Compound; Space group; Functional; Unit cell volume [Å³]; Number of formula units Z
Hf5Au; P4/mmm, no. 123; vdW-DF3-opt1; 123.5; 1